Simulation summary

Fe2NiPd (space group Cmmm, orthorhombic), constrained to the Fe2PtPd lattice
functional: PBEsol
lowest optical phonon at the zone centre (negative if imaginary): 97.92 cm⁻¹

LiMg3(PO4)(P2O7) (space group Pnma, orthorhombic)
functional: r2SCAN shifted to the HSE06 gap
onset of direct absorption at 1 per μm: 8.30 eV
computed onset above band gap: 0.82 eV
onset of direct absorption at 10 per μm: 9.26 eV
direct absorption at 589 nm: 0.00 per μm
efficiency of an ideal solar cell 0.5 μm thick by direct absorption: 0.0 %